r2SCAN+rVV10 run on GdPSSe3 (P-1, triclinic) finished: P–S nearest-neighbor distance = 2.07 Å, P–Se nearest-neighbor distance = 2.16 Å, Gd–S nearest-neighbor distance = 2.84 Å
DFT-r2SCAN run on Fe2GaIr (F-43m, cubic) finished: minimum Fe–Fe interatomic distance = 2.56 Å, Fe–Ga nearest-neighbor distance = 2.56 Å, Fe–Ir nearest-neighbor distance = 2.56 Å
DFT-r2SCAN run on DyAuAl (Pnma) finished: Au–Al nearest-neighbor distance = 2.61 Å, Dy–Au nearest-neighbor distance = 3.02 Å
DFT-r2SCAN run on TmRuF7 (P21/m) finished: Ru–F nearest-neighbor distance = 1.86 Å, Tm–F nearest-neighbor distance = 2.11 Å
DFT-r2SCAN run on HfNi4Pd (F-43m, cubic) finished: minimum Ni–Ni interatomic distance = 2.36 Å, Hf–Ni nearest-neighbor distance = 2.78 Å, Ni–Pd nearest-neighbor distance = 2.78 Å
DFT-r2SCAN run on BaCa3Pd8 (P3m1, trigonal) finished: minimum Pd–Pd interatomic distance = 2.71 Å, Ca–Pd nearest-neighbor distance = 3.16 Å, Ba–Pd nearest-neighbor distance = 3.22 Å
DFT-r2SCAN run on Al2B28Sr (P1, triclinic) finished: minimum B–B interatomic distance = 1.73 Å, Al–B nearest-neighbor distance = 2.03 Å, Sr–B nearest-neighbor distance = 2.53 Å
DFT-r2SCAN run on MnTe4Ti2 (C2/m, monoclinic) finished: Ti–Te nearest-neighbor distance = 2.74 Å, Mn–Te nearest-neighbor distance = 2.82 Å